Within r2SCAN meta-GGA, Sr2RhAg2 [C2/m] is found to have a width of hyperbolic range of 0.00 eV and a mean interband ε2 from 800 to 2500 nm of 25. Within r²SCAN+rVV10 with HSE06 band edges, a barium vacancy defect in Ba2BiInSe5 [No. 36] (4a site (0, 0.13, 0.37), most favorable growth conditions for the defect) (remark: further charges may be stable) is found to have a formation energy with Fermi level at valence band top (charge +4) of 1.17 eV, a formation energy with Fermi level at valence band top (charge +2) of 0.74 eV, a formation energy with Fermi level at valence band top (charge +1) of 2.05 eV, a formation energy with Fermi level at valence band top (charge 0) of 1.83 eV and a formation energy with Fermi level at valence band top (charge -2) of 2.77 eV. melt-quenched amorphous Si0.81Ta0.19O2.1 was studied in a learned potential, where its density equals 3.121 g/cm³, its number density equals 64.221 atoms/nm³ and its mean coordination of the cations equals 4.206. Within r2SCAN meta-GGA, HfTiPd2 [No. 123] is found to have a plasma frequency of 4.51 eV, a rms Fermi velocity of 4.36 ×10⁵ m/s, a resistivity times mean free path of 11.4 ×10⁻¹⁶ Ω m², a lowest plasma frequency of 3.92 eV, a highest plasma frequency of 5.50 eV and a resistivity times mean free path along best axis of 8.07 ×10⁻¹⁶ Ω m². Electrons as charge carriers in SrCaTi2O6 [No. 26] was studied in HSE06+SOC, where its Seebeck coefficient at 900 K (doping 1e+18 per cm³) equals -777 μV/K, its Seebeck coefficient at 900 K (doping 1e+19 per cm³) equals -579 μV/K, its Seebeck coefficient at 900 K (doping 1e+20 per cm³) equals -383 μV/K and its Seebeck coefficient at 900 K (doping 1e+21 per cm³) equals -197 μV/K. Within r2SCAN meta-GGA, sodium interstitial migration in θ-aluminum(III) oxide (+1 charge state) is found to have a migration barrier (along [0 1 0]) of 0.37 eV, a upper bound on the migration barrier (within the (1 0 0) plane) of 2.03 eV and a upper bound on the migration barrier (in all three dimensions) of 2.29 eV. Within r²SCAN+rVV10, FrAsCl6 [No. 15] is found to have an energy above hull of 0.0 meV/atom, a density of 3.74 g/cm³ and a formation energy with spin-orbit coupling of -1.141 eV/atom. Within a dielectric-dependent hybrid+SOC, a β-Al0.5In0.25Ga1.25O3/β-Ga0.5Al1.5O3 heterostructure on β-Al1.5In0.25Ga0.25O3(−201) (remark: this method failed a lab check: barrier for holes) is found to have a hole barrier from the first layer into the second of 0.603 eV.